Computed values

At the LDA level, Pb4 S1 Se3 [Cmmm, no. 65] shows a unit cell volume (16 atoms) of 427.5 Å³. At the PET-OMat-S (machine-learned potential) level, Cr1 Mn1 O8 Sb2 [Cmmm, no. 65] shows a cell volume V of 276.3 Å³, a number of formula units Z of 2 and a volume per atom of 11.51 Å³. According to HSE06, Al3 In5 Pt6 Si1 [R3, no. 146] has a volume of the unit cell (hexagonal axes) of 822.2 Å³ and a number of formula units Z of 3. According to r²SCAN, Fe5 Ga2 Ni1 [I4/mmm, no. 139] has a unit cell volume (16 atoms) of 191.6 Å³. At the r²SCAN level, Al3 In4 N6 Sb1 [R3m, no. 160] shows a unit cell volume (hexagonal axes, 42 atoms) of 652.3 Å³ and a volume per atom of 15.53 Å³. At the optB86b-vdW level, Sb3 Se4 [C2/m, no. 12] shows a unit-cell volume (Z = 2) of 389.6 Å³. According to MS0, Ni3 Pd1 Si8 [Pm-3m, no. 221] has a volume of the conventional unit cell (Z = 1) of 165.3 Å³. At the r²SCAN level, Ge2 Na6 S7 [C2/c, no. 15] shows a conventional cell volume (60 atoms) of 1382 Å³. At the PET-MAD-S 1.6 (machine-learned potential) level, Ni2 Si1 Te1 Y2 [R3m, no. 160] shows a cell volume V (hexagonal axes, 18 atoms) of 358.6 Å³. According to r2SCANh, AlB2-type lutetium diboride [P6/mmm, no. 191] has a conventional cell volume of 33.45 Å³ and a number of formula units Z of 1. At the r²SCAN level, HgCd3O4 [Pmn21] shows a volume of the conventional unit cell of 265.4 Å³, a number of formula units Z of 2 and a volume per atom of 16.59 Å³. According to HSE06, Sr2Ca4SeTe5 [C2/m] has a unit cell volume of 793.2 Å³ and a number of formula units Z of 2. At the PET-OMAD-S (machine-learned potential) level, Al3 Au1 Ru2 [Cmmm, no. 65] shows a conventional cell volume of 164.7 Å³, a number of formula units Z of 2 and a volume per atom of 13.73 Å³. At the r²SCAN level, Ba1 Ge2 Rh1 Sn1 [Fmm2, no. 42] shows a unit cell volume (20 atoms) of 460.2 Å³. At the r²SCAN level, Sc3GeC [Pm-3m] shows a volume of the conventional unit cell of 87.10 Å³ and a number of formula units Z of 1. According to PBE+U, CdMnTi2O6 [Pmc21] has a conventional cell volume of 221.6 Å³ and a number of atoms in the cell of 20. According to r²SCAN, Pu1 S6 Sc2 Tl3 [C2/m, no. 12] has a volume of the conventional unit cell (Z = 2) of 592.1 Å³. According to r²SCAN, Ba3 Ni1 O9 Ru2 [P63/mmc, no. 194] has a unit-cell volume of 403.2 Å³ and a number of formula units Z of 2. At the rev-vdW-DF2 level, I1 In2 P1 [P-6m2, no. 187] shows a unit cell volume of 302.4 Å³, a number of atoms in the cell of 8 and a volume per atom of 37.80 Å³. At the PBEsol level, Cd2 Hg1 Se2 Te1 [Cm, no. 8] shows a volume of the unit cell (Z = 2) of 364.4 Å³ and a volume per atom of 30.36 Å³. According to PBE, Al2 As1 Ga8 P3 Sb6 [P1, no. 1] has a unit cell volume (20 atoms) of 525.7 Å³ and a volume per atom of 26.28 Å³. According to PBE, Fe6 Hg1 Si4 [R-3m, no. 166] has a unit cell volume (hexagonal axes) of 415.1 Å³ and a number of formula units Z of 3. According to PBE, Ge1 O8 Si1 Sn2 [C2, no. 5] has a unit-cell volume of 422.0 Å³, a number of formula units Z of 2 and a volume per atom of 17.58 Å³. According to r²SCAN, IrCo2PdSi4 [Pmmm] has a volume of the conventional unit cell (8 atoms) of 96.81 Å³. According to r²SCAN, Cs1 F7 Lu2 [R-3m, no. 166] has a cell volume (hexagonal axes, Z = 3) of 483.9 Å³. At the PW91 level, Ir1 O8 Ti1 W2 [Cmm2, no. 35] shows a unit cell volume (24 atoms) of 268.5 Å³. At the PBEsol level, C3 Mo2 Nb1 [P-62c, no. 190] shows a unit cell volume (12 atoms) of 126.3 Å³ and a volume per atom of 10.52 Å³. According to r²SCAN, potassium nitrate [R32, no. 155] has a cell volume V (hexagonal axes, Z = 3) of 258.3 Å³. At the r²SCAN level, Se4 W1 Zn1 [Pnc2, no. 30] shows a cell volume V (Z = 2) of 260.5 Å³. According to PBEsol, PbBiAsS5 [P-1] has a unit cell volume (Z = 2) of 385.7 Å³. At the r2SCAN+U level, K2 Mo1 Na1 O5 [Pbcm, no. 57] shows a conventional cell volume of 620.6 Å³ and a number of atoms in the cell of 36. At the PET-OMat-S+D3(BJ) (machine-learned potential) level, zinc selenide [Cmc21, no. 36] shows a unit cell volume (Z = 4) of 181.5 Å³.